At the HSE06 level, the hydrogen interstitial (H_i) in CdSiAsP [I2_12_12_1] shows an E(+/−) - E_VBM of 1.24 eV and an E_CBM - E(+/−) of 0.60 eV. At the r2SCAN+U level, Ba2FeTiO6 [P3m1] shows a transport spin polarization Pt of 100 %. According to r2SCAN+rVV10, ThHTeBr [R3m] has an average Bader volume of Th of 21.2 Å^3, an average Bader volume of H of 7.7 Å^3, an average Bader volume of Te of 41.7 Å^3 and an average Bader volume of Br of 34.7 Å^3. At the r2SCAN+rVV10 level, AlRb6Sb3 [P2_1/m] shows a C11 of 25.5 GPa, a C12 of 7.8 GPa, a C13 of 10.2 GPa, a C22 of 30.7 GPa, a C23 of 11.2 GPa and a C33 of 28.6 GPa.